Simulation summary

Compound & Symmetry & Case & Theory & Remark & Result \\
\hline
Mg$_{2}$Cd$_{2}$ZnSe$_{5}$ & P1 & lattice parameters set to Mg$_{2}$Cd$_{2}$ZnS$_{5}$ values & DFT (PBEsol) & - & electron effective mass 0.14 electron masses \\
Ba$_{2}$Bi$_{2}$O$_{2}$S$_{3}$ & C2/m & - & r2SCAN+SOC & - & undoped Seebeck coefficient (900 K) -25 μV/K \\
In$_{4}$AlGaN$_{4}$Sb$_{2}$ & P1 & - & MACE-MPA-0 (machine-learned potential) & - & volume 18.5 Å³ per atom \\
CaLaAsTe & R3m & lattice parameters set to CaLaAsSe values & r2SCAN+D3(BJ) & - & lowest optical phonon at the zone centre (negative if imaginary) 112.9 cm⁻¹; mean electronic relative permittivity 9.501; long-wavelength refractive index (mean over directions) 3.082 \\
GaAs/Al$_{0.125}$Ga$_{0.875}$P$_{0.75}$Sb$_{0.25}$ interface, coherently strained to (001)-oriented GaAs & - & - & HSE06+SOC & - & hole barrier from the first layer into the second -0.026 eV; calculated first layer's gap 1.304 eV; calculated second layer's gap 1.495 eV \\
Ni$_{3}$Nb$_{7}$O$_{20}$ & P$\bar{1}$ & - & DFT (r2SCAN) & the magnetic order is undecided & largest atomic moment 1.62 μB; magnetisation 0.17 T; size of the spin polarisation at Fermi level 69 %; lead of parallel spins over the best other order 3 meV per magnetic atom \\
ScHI$_{2}$ & P6$_{3}$/mmc & - & rev-vdW-DF2 & - & formation energy -1.03 eV per atom \\
ThPd$_{2}$Ge$_{2}$ & I4/mmm & - & PBEsol+SOC & - & root mean square Fermi speed 0.62 ×10⁶ m/s; coupling weighted logarithmic mean phonon energy 9.8 meV; coupling weighted root mean square phonon energy 13 meV; lambda times mean square phonon energy 83 meV²; phonon energy below which half of lambda lies 9.0 meV; highest phonon energy 33 meV \\
LiSi$_{2}$N$_{3}$ & Cmc2$_{1}$ & Si$_\text{Li}$, at the allowed chemical potentials that minimize its formation energy & r2SCAN with HSE06 band edges & - & formation energy with Fermi level at valence band top (charge -3) 20.02 eV \\
Zr$_{2}$TiRh$_{2}$In$_{3}$ & Amm2 & - & DFT (r2SCAN) & - & reflectance (450 nm) 53 %; reflectance (550 nm) 55 %; reflectance (633 nm) 58 %; reflectance (650 nm) 59 % \\
Sc$_{4}$PdZn$_{3}$ & P4/mmm & - & DFT (r2SCAN) & - & field gradient Vzz (Pd) -2.34 ×10²¹ V/m²; field gradient's asymmetry (Pd) 0.00; quadrupole coupling size (Pd) 37.4 MHz; highest NQR line (Pd) 11.2 MHz \\
W5Nb3 & Pm & - & MACE-MPA-0 (machine-learned potential) & - & bulk modulus 243 GPa \\
PbCd$_{4}$S$_{3}$Se$_{2}$ & Imm2 & - & PET-MAD-S 1.6 (machine-learned potential) & without LO-TO splitting & highest zone-center phonon 273 cm⁻¹ \\
InTeS & Cmcm & Sb$_\text{Te}$, 1 out of 12 & WC & - & density of states within about 0.4 eV of the Fermi level 0.203 states/eV per atom \\
C5H4Br2CuN & P21/c & - & r2SCAN+rVV10 & - & field gradient Vzz (N) -6.97 ×10²¹ V/m²; field gradient's asymmetry (N) 0.24; quadrupole coupling size (N) 3.44 MHz; highest NQR line (N) 2.79 MHz; field gradient Vzz (Cu) -5.55 ×10²¹ V/m²; field gradient's asymmetry (Cu) 0.42 \\
PtTeSe on MoTeSe & - & - & r2SCAN+rVV10 with HSE06 band edges & this method failed a lab check: barrier for holes & hole barrier from the lower sheet into the upper -0.171 eV \\
Y$_{5}$Pt$_{2}$O$_{12}$ & C2/m & - & DFT (r2SCAN) & without LO-TO splitting & highest zone-center phonon 685 cm⁻¹ \\
Cu$_{9}$Al$_{4}$ & P$\bar{4}$3m & - & DFT (r2SCAN) & - & mean Bader charge (Cu) -0.71 e; mean Bader charge (Al) 1.59 e \\
Gd2Cu2Tl & Cmmm & - & DFT (r2SCAN) & - & interband ε2 (3 eV) 11; interband ε2 (5 eV) 5.8 \\
SrNiAu$_{2}$ & R3m & - & DFT (r2SCAN) & - & volume 22.4 Å³ per atom \\
Fm-3m VN(100) on Cmcm Sr3Sn2O7(100) & - & - & r2SCAN+rVV10 with HSE06 band edges & this method failed a lab check: a barrier's change between two metals on one substrate & electron barrier 0.37 eV; hole barrier 3.76 eV \\
Y2O2Te & Fddd & - & DFT (r2SCAN) & - & rms displacement at 298 K (Te, a) 0.105 Å; rms displacement at 298 K (Te, b) 0.078 Å; rms displacement at 298 K (Te, c) 0.082 Å \\
V(BF$_{4}$)$_{2}$ & C2/c & - & hybrid DFT (HSE06) & - & calculated least direct gap 5.28 eV \\
Mg$_{2}$InSbN$_{4}$ & Pmn2$_{1}$ & Pm$_\text{In}$ & r2SCAN with HSE06 band edges & 4f levels left out & transition level above valence band (+1/0) 0.17 eV; transition level below conduction band (+1/0) 2.07 eV \\
KBaHgBi & F$\bar{4}$3m & - & r2SCAN+rVV10 shifted to the HSE06 gap & - & refractive index at long wavelengths 4.02; electronic permittivity 16.2; refractive index at 589 nm 3.75; onset of direct absorption at 1 per μm 1.34 eV; calculated onset above band gap 0.29 eV; onset of direct absorption at 10 per μm 1.34 eV \\
Na2TlInBr4 & P2/m & -1.5% uniaxial strain along [100] & MACE-MPA-0 (machine-learned potential) & - & lowest optical phonon at the zone centre (negative if imaginary) 26.20 cm⁻¹ \\
P63/mmc Mg(10-10) on P-31m BaSb2O6(10-11) & - & - & r2SCAN+rVV10 & this method failed a lab check: work of separation & work of separation 2.37 J/m² \\
TaAsP & P4/nmm & - & PET-OMat-S (machine-learned potential) & - & lowest optical phonon at the zone centre (negative if imaginary) 87.75 cm⁻¹ \\
C$_{8}$H$_{10}$O$_{5}$ & P2$_{1}$ & - & r2SCAN+rVV10 & - & shear modulus 8.2 GPa; Young's modulus 21.0 GPa; Poisson ratio 0.29; density 1.63 g/cm³; hydrostatic bulk modulus 16.4 GPa; universal anisotropy index 0.65 \\
La$_{2}$Mg$_{4}$RhIr(100) surface & Amm2 & top layer Mg, then LaIr & DFT (r2SCAN) & - & work function 3.29 eV \\
zinc-blende ZnS & F$\bar{4}$3m & nearest-neighbor H$_\text{i}$–V$_\text{Zn}$ pair & hybrid DFT (HSE06) & the host may rearrange around v_Zn–H_i(+1) & transition level above valence band (+1/-1) 0.53 eV; transition level below conduction band (+1/-1) 2.84 eV \\
Ag$_{2}$GaBO$_{4}$ & I$\bar{4}$ & O$_\text{i}$ & r2SCAN with HSE06 band edges & further charges may be stable & relaxation energy (hole capture at charge -1) 0.41 eV \\